| compound | space group | system | theory | remark | result |
|---|---|---|---|---|---|
| Sc$_{2}$S$_{3}$ | P$\bar{1}$ | S$_{i}$ center, in the growth that favours it most | r2SCAN with HSE06 band edges | further charges may be stable | formation energy with Fermi level in mid gap 1.35 eV |
| Y3Rh2Au3 | P-62m | - | r²SCAN | - | elastic constant (C11) 166 GPa; elastic constant (C12) 94.3 GPa; elastic constant (C13) 84.9 GPa; elastic constant (C33) 137 GPa; elastic constant (C44) 41.8 GPa |
| double perovskite Sr$_{2}$AlNbO$_{6}$ | - | - | r²SCAN | - | bulk over shear modulus 1.60; longitudinal sound speed 7.84 km/s; transverse sound speed 4.57 km/s; mean sound speed 5.07 km/s; Debye temperature 663 K; minimum lattice thermal conductivity 1.8 W/(m K) |
| BaSr2Si3O9 | P-1 | at 300 K | r²SCAN | - | frequency below which heat is carried (50%) 48 cm-1; frequency below which heat is carried (90%) 197 cm-1 |
| alpha-quartz SiO$_{2}$ | - | S$_{O}$-H$_{i}$ pair | r²SCAN | the host may rearrange around S_O–H_i(+2) | transition level above valence band (+2/+1) -0.62 eV |
| Sb$_{2}$Te$_{3}$ | P$\bar{3}$m1 | at 300 K | r2SCAN+rVV10 | - | lattice thermal conductivity within one 100 nm grain (a) 1.6 W/(m K); lattice thermal conductivity within one 100 nm grain (b) 1.6 W/(m K); lattice thermal conductivity within one 100 nm grain (c) 0.35 W/(m K) |
| CuInSn2SiN4 | Cc | - | r2SCAN+rVV10 | - | formation energy -0.24 eV per atom |
| La$_{5}$AuSe$_{4}$ | Immm | - | r2SCAN+rVV10 | - | volume 28.6 Å³ per atom |
| TlYW$_{2}$O$_{8}$(100) surface | I$\bar{4}$ | - | r²SCAN | - | surface energy 0.47 J/m² |
| Cs$_{2}$PdH$_{3}$Cl | Amm2 | - | r²SCAN | - | lowest optical phonon at the zone centre (negative if imaginary) 49.78 cm⁻¹ |
| LaPuNBr$_{3}$ | C2/m | - | r2SCAN+rVV10 | - | sizes of spin moments (with spin-orbit coupling, Pu) 4.00 μB |
| Ni$_{6}$GeS$_{2}$ | I4mm | - | HSE | - | calculated band gap 0.00 eV |
| AgRhF4 | P21/c | - | r²SCAN | - | hole mass (at 9° from [101]) 1.3 m_e; hole mass (along b) 3.6 m_e; hole mass (at 18° from [10−1]) 5.2 m_e |
| CsVN$_{2}$ | Fd$\bar{3}$m | Ta$_{V}$ center, 1 in 8 | MS-B86bl | doubtful: it includes the strain energy of another functional's geometry | substitution energy -0.54 eV |
| LaYMn2Si4 | Pm | - | r²SCAN | metallic, and in good metals electrons carry most of the heat | bulk over shear modulus 1.39; longitudinal sound speed 5.92 km/s; transverse sound speed 3.59 km/s; mean sound speed 3.96 km/s; Debye temperature 446 K; minimum lattice thermal conductivity 1.0 W/(m K) |
| ordered TiIn$_{0.5}$Al$_{0.5}$ | P4/mmm | - | r²SCAN | - | shear modulus 71.1 GPa; Young's modulus 175 GPa; Poisson ratio 0.23; density 5.64 g/cm³; hydrostatic bulk modulus 108 GPa; universal anisotropy index 0.41 |
| IrZnBi | I4/mmm | - | r²SCAN | - | absorption of a small sphere in water (400 to 700 nm) 12 μm²/μm³; absorption of a small sphere in water (700 to 1350 nm) 4.5 μm²/μm³ |
| CuIn | P6/mmm | - | HSE | - | density of states within about 0.2 eV of the Fermi level 0.298 states/eV per atom |
| Ba$_{4}$MgPu$_{3}$O$_{12}$ | C2/m | - | r2SCAN+U | - | magnetic moment 0.20 μB per atom |
| LaRhC$_{2}$ | P4$_{1}$ | - | HSE | - | magnetic moment 0.00 μB per atom |
| C17H18ClNO | P-1 | - | r2SCAN+rVV10 | - | mean Bader basin volume (C) 9.5 Å³; mean Bader basin volume (H) 6.8 Å³; mean Bader basin volume (O) 18.5 Å³; mean Bader basin volume (N) 11.0 Å³; mean Bader basin volume (Cl) 30.7 Å³ |
| MgZnGa2 | P4/mmm | - | r²SCAN | - | colour CIELAB (L*) 94; colour CIELAB (a*) -1; colour CIELAB (b*) 0.00; colour CIELAB (C*) 1 |
| La$_{3}$PTe$_{2}$ | P$\bar{3}$m1 | - | r2SCAN+rVV10 | - | reflectance (450 nm) 26 %; reflectance (550 nm) 20 %; reflectance (633 nm) 13 %; reflectance (650 nm) 13 % |
| YGe3 | Cmcm | +2.4% biaxial strain in the (010) plane | HISS | - | lowest optical phonon at the zone centre (negative if imaginary) -70.17 cm⁻¹ |
| V6AuAl | Pm-3 | (201) surface | r²SCAN | - | surface energy 2.41 J/m² |
| defect chalcopyrite CdGa2S4 | I-4 | holes | r2SCAN+SOC | - | Seebeck coefficient at 600 K (doping 1e+18 per cm³) 770 μV/K; Seebeck coefficient at 600 K (doping 1e+19 per cm³) 572 μV/K; Seebeck coefficient at 600 K (doping 1e+20 per cm³) 375 μV/K; Seebeck coefficient at 600 K (doping 1e+21 per cm³) 186 μV/K |
| ZnMnSi2O6 | C2/c | - | HSE | the magnetic order is undecided | magnetic moment 0.00 μB per atom |
| Sb$_{4}$Te$_{3}$ | R$\bar{3}$m | - | r²SCAN | - | volume 33.3 Å³ per atom |
| TaRhZn | Cmmm | - | r²SCAN | - | magnetic moment 0.00 μB per atom |
| Bi25VO40 | C2 | O vacancy, site 4c at 0.14 0.89 0.99 | r2SCAN with HSE06 band edges | further charges may be stable | transition level above valence band (+2/0) 2.61 eV; transition level below conduction band (+2/0) 0.35 eV |
| Sr2Ti2SbAsOF2 | I4mm | - | r²SCAN | - | bulk modulus 76 GPa |
| Hg$_{2}$Ta$_{2}$F$_{11}$ | C2/c | - | r²SCAN | - | electron density of states mass 4.2 m_e; effective density of conduction states at 300 K 2.2e+20 per cm³; distance to the next conduction band 0.93 eV; hole mass 0.29 m_e; hole density of states mass 3.7 m_e; effective density of valence states at 300 K 1.8e+20 per cm³ |